r2SCAN predicts that K$_4$CoIr$_3$S$_8$ (R-3m) has a V$_{zz}$(Co) of 0.57 ×10²¹ V/m², a Co-site field-gradient asymmetry parameter of 0.00, a magnitude of C$_Q$(Co) of 5.81 MHz and a max. NQR freq. (Co) of 1.24 MHz.

the study of adsorption in HSE06+D4 (starting from r2SCAN's structures) gives a (0001)-oriented SrCaZr$_2$O$_6$ surface (R-3) a fluorine adsorption energy E$_{ads}$ at the HSE06-D4 level of 1.43 eV.

r2SCAN+U gives NiCO$_4$ (P2$_1$) an effective mass of holes in a direction inclined at 17° to [10−1] of 7.8 m₀, a hole effective mass along the b axis of 13 m₀ and an effective mass of holes at 35° to the bc-plane normal of 17 m₀.

r2SCAN predicts that Zr$_6$Co$_7$Al$_{16}$ (Fm-3m) has an average linear thermal expansivity at room temperature of 8.5 ppm/°C, a linear thermal expansivity α averaged over the range 300–1000 K of 9.2 ppm/°C, a coefficient of thermal expansion at room temperature in the full quasiharmonic approximation of 8.7 ppm/°C, an electronic contribution to the thermal expansion coefficient of -0.1 ppm/°C, an average Gruneisen parameter at room temperature of 1.38 and a thermal pressure coefficient γ$_V$ at room temperature of 3.4 MPa/K.

r2SCAN+rVV10 gives a sheet of H3OBr (R3m) (2 layers) a cleavage energy E$_{cl}$ of 0.24 J/m².

r2SCAN with spin–orbit coupling predicts that CB electrons in NbOBr$_3$ (P-42$_1$m) (remark: The electrons are so heavy that they may hop rather than move in bands, which the calculation assumes) has a S at carrier concentration 1e+18 cm⁻³ and T = 900 K of -807 μV K⁻¹, a S at carrier concentration 1e+19 cm⁻³ and T = 900 K of -609 μV K⁻¹, a S at carrier concentration 1e+20 cm⁻³ and T = 900 K of -411 μV K⁻¹ and a S at carrier concentration 1e+21 cm⁻³ and T = 900 K of -218 μV K⁻¹.

r2SCAN gives In2SiO (R-3m) a crystallographic density D$_x$ of 5.952 g/cc, a mean NN distance of 2.373 Å, a unit cell dimension a of 3.692 Å, a c-axis length of 38.82 Å and an average Si-site bond length (6 nearest neighbors) of 2.723 Å.

r2SCAN gives Zr2V3Fe (R-3m) a bandwidth of hyperbolic dispersion of 0.00 eV and a ⟨ε$_2$^inter⟩ (800–2500 nm) of 49.

r2SCAN predicts that ScMgNiZn (F-43m) has a wavelength of the reflectance dip of 520 nm and a reflectance at the dip of 40 %.

r2SCAN gives BaIrAgIn$_2$ (P4/mmm) a Ba-5d N(E$_F$) per eV per Ba atom of 0.68, an Ir-5d N(E$_F$) per eV per Ir atom of 0.35, an Ag-4d N(E$_F$) per eV per Ag atom of 0.016, an In-5s N(E$_F$) per eV per In atom of 0.026 and an In-5p N(E$_F$) per eV per In atom of 0.25.

PBEsol gives ZrMnPt$_2$ (P4/mmm) (remark: doubtful) a magnetocrystalline anisotropy energy (MAE, easy axis positive) of 0.332 meV per atom and a uniaxial magnetocrystalline anisotropy constant K$_u$ (positive for easy axis) of 3.442 MJ/m³.

MACE-MPA-0 (machine-learned potential) gives Ru$_2$Ga$_3$ (I4/mmm) a minimum optical phonon frequency ω$_{min}$ at the Γ point (imaginary modes negative) of 96.30 cm⁻¹.

HSE06 gives substitutional Nb on the As site (3-fold site) in As$_2$Se$_3$ (C2/m) (1 in every 12 substituted) (remark: doubtful: it includes the strain energy of another functional's geometry) an energy of substitution of -0.66 eV.

HSE06 gives substitutional Zn on the In site complexed with substitutional Zn on the In site in cubic InP (F-43m) (remark: the host may rearrange around Zn_In–Zn_In(0); shallow levels aren't counted) an upper limit of the stable charge-state range of 0 e.

r2SCAN gives a (010)-oriented TiNi$_2$Cu surface (Pmmn) (outermost layer TiCu, subsurface 2 Ni) an electron work function of 3.36 eV.

PBE0 gives substitutional P on the Si site complexed with substitutional F on the O site in alpha-quartz SiO$_2$ (P3$_2$21) a complex binding energy ((F$_\text{O}$-P$_\text{Si}$)$^{0}$ from F$_\text{O}^{-}$ + P$_\text{Si}^{+}$, isolated defects minus complex) of 3.05 eV.

PBEsol gives In$_2$Ga$_2$Sb$_3$As (C2) a longitudinal sound velocity v$_l$ (polycrystalline) of 3.892 km/s, a polycrystalline shear wave velocity of 2.171 km/s and a Debye temperature from elastic constants of 232.1 K.

r2SCAN with spin–orbit coupling predicts that mobile holes (h⁺) in TaON (C2/m) has a S at carrier concentration 1e+18 cm⁻³ and T = 300 K of 705 μV K⁻¹, a S at carrier concentration 1e+19 cm⁻³ and T = 300 K of 507 μV K⁻¹, a S at carrier concentration 1e+20 cm⁻³ and T = 300 K of 311 μV K⁻¹ and a S at carrier concentration 1e+21 cm⁻³ and T = 300 K of 127 μV K⁻¹.

r2SCAN+rVV10 gives WN(0001) [P-6m2]/Al$_4$C$_3$(0001) [R-3m] a minimum interfacial distance of 2.28 Å and an interface dipole Δ of 2.20 eV.

r2SCAN+rVV10 predicts that ZnTe(110) [F-43m]/CuGaTe$_2$(110) [I-42d] has a work per unit area to separate the interface into two free surfaces of 0.909 J/m², a minimum interfacial distance of 2.54 Å and an interface dipole Δ of -0.0404 eV.

r2SCAN predicts that TaNiIrZn (I-4m2) has a C$_{11}$ of 273 GPa, a C$_{12}$ of 226 GPa, a C$_{13}$ of 200 GPa, a C$_{33}$ of 372 GPa, a C$_{44}$ of 114 GPa and a C$_{66}$ of 160 GPa.

r2SCAN+rVV10 gives C$_{16}$H$_{14}$Ag$_2$CuN$_6$ (C2/c) an energy above the convex hull of 278 meV per atom, a cohesive energy of 4.91 eV per atom and a crystallographic density D$_x$ of 2.11 g/cc.

r2SCAN predicts that C15 Laves phase TaV$_2$ has a Δ$_{SC}$ of 2.4 meV, a relative variation of the superconducting energy gap Δ of 50 %, a London penetration depth λ$_L$ of 89 nm, a ξ of 6.8 nm, an electronic heat capacity coefficient renormalised by electron-phonon coupling of 33 mJ/(K² mol of formula units) and an electronic density of states N(E$_F$) for both spin directions of 2.23 per eV per atom.

r2SCAN predicts that Co$_2$RuGaC (P4/mmm) has a magnitude of C$_Q$(Ru) of 103 MHz, a max. NQR freq. (Ru) of 30.9 MHz, a V$_{zz}$(Ga) of 4.16 ×10²¹ V/m², a Ga-site field-gradient asymmetry parameter of 0.00, a magnitude of C$_Q$(Ga) of 17.2 MHz and a max. NQR freq. (Ga) of 8.61 MHz.

r2SCAN+SOC gives Sc3TiO (Pm-3m) (remark: not the ground state; doubtful: differences from other cells or methods may come from unequal k-meshes, smearings or other settings) a maximum atom-resolved spin moment of 1.324 μB.

Measurements on LiInTe2 (I-42d) find a band gap of 1.46 eV (chalcopyrite). HSE06 predicts that chalcopyrite LiInTe$_2$ (I-42d) has a theoretical bandgap of 2.32 eV.

r2SCAN+rVV10 gives a (001)-oriented monoclinic double perovskite Sr$_2$CaMoO$_6$ surface an E$_{surf}$ of 1.19 J/m².

MVS gives LaZn$_2$GaGe (P4/nmm) an electronic DOS in a window of about ±0.4 eV centered on the Fermi energy of 0.174 states/eV per atom.

EAM (force field) gives Fe6Co3Ni (Amm2) a Hill shear modulus of 65.03 GPa, an E$_{Hill}$ of 173.4 GPa, an ω$_{max}$(Γ) of the simulation cell of 322.6 cm⁻¹, a VRH Poisson's ratio of 0.333, a longitudinal sound velocity v$_l$ (polycrystalline) of 5.606 km/s and a polycrystalline shear wave velocity of 2.805 km/s.

r2SCAN+rVV10 gives InSb$_2$Te$_4$ (R-3m) an E$_{exfol}$ of 21.8 meV/Å² and an exfoliation energy E$_{exf}$ (dispersion term omitted) of 6.36 meV/Å².

r2SCAN+U gives a (100)-oriented CuCoO$_2$ surface (C2/m) an E$_{surf}$ of 0.69 J/m².

r2SCAN+rVV10 shifted to the HSE06 gap gives C$_9$H$_6$N$_2$OS$_2$ (P-1) a refractive index extrapolated to infinite wavelength of 2.09, an ε$_{inf}$ of 4.39, a RI at 589 nm of 2.38, an optical anisotropy Δn in the long-wavelength limit of 0.917, a birefringence at a wavelength of 589 nm of 1.452 and a photon energy hν at the 1 per micron onset of direct absorption of 2.63 eV.